With GGA-PBEsol, we obtain for strontium hexaboride (space group No. 221) a conventional cell volume of 72.66 Å³ and a number of atoms in the cell of 7.
With HSE, we obtain for CaSrBa<sub>2</sub>S<sub>4</sub> (space group No. 2) a conventional cell volume of 467.1 Å³ and a number of formula units Z of 2.
With PET-MAD-S 1.6 (machine-learned potential), we obtain for Ir<sub>4</sub>Ta<sub>4</sub>SrBa<sub>3</sub> (space group No. 107) a conventional cell volume of 674.5 Å³ and a number of atoms in the cell of 24.
Calculations on Zn<sub>2</sub>CdO<sub>3</sub> (space group No. 119) with PET-MAD-S 1.6+D3(BJ) (machine-learned potential) yield a conventional cell volume (12 atoms) of 155.8 Å³ and a volume per atom of 12.99 Å³.
With HSE, we obtain for CoSrO<sub>6</sub>At (space group No. 149) a conventional cell volume (Z = 1) of 124.5 Å³.
Calculations on Al<sub>5</sub>N<sub>3</sub>P<sub>2</sub> (space group No. 166) with HSE yield a conventional cell volume (hexagonal axes) of 325.3 Å³, a number of atoms in the cell of 30 and a volume per atom of 10.84 Å³.
With LDA, we obtain for MgHfAu2 (space group Fm-3m) a conventional cell volume of 280.3 Å³ and a number of atoms in the cell of 16.
Calculations on Mg<sub>29</sub>Ag<sub>2</sub>GeO<sub>32</sub> (space group No. 65) with r²SCAN yield a conventional cell volume (128 atoms) of 1231 Å³.
With HSE, we obtain for AlIn<sub>2</sub>As<sub>3</sub> (space group No. 8) a conventional cell volume (Z = 2) of 268.0 Å³.
With MACE-MPA-0 (machine-learned potential), we obtain for Ni<sub>4</sub>Pt<sub>3</sub>PdFe<sub>6</sub> (space group No. 1) a conventional cell volume (Z = 1) of 181.6 Å³ and a volume per atom of 12.97 Å³.
Calculations on TiZrBa<sub>2</sub>O<sub>6</sub> (space group No. 38) with MACE-MPA-0 (machine-learned potential) yield a conventional cell volume (20 atoms) of 292.2 Å³.
With r2SCAN+rVV10, we obtain for CdGdKTe<sub>3</sub> (space group No. 63) a conventional cell volume of 818.9 Å³ and a number of formula units Z of 4.
Calculations on CaMg2Bi2 (space group P-3m1) with revPBE yield a conventional cell volume of 157.9 Å³ and a number of atoms in the cell of 5.
With GGA-PBE, we obtain for c-zirconium dioxide a conventional cell volume of 132.8 Å³ and a number of atoms in the cell of 12.
With r2SCANh, we obtain for Bi3Ge5BTeO18 (space group P1) a conventional cell volume (28 atoms) of 393.1 Å³.
Calculations on hexagonal close-packed platinum with GGA-PBEsol yield a conventional cell volume of 30.23 Å³, a number of atoms in the cell of 2 and a volume per atom of 15.12 Å³.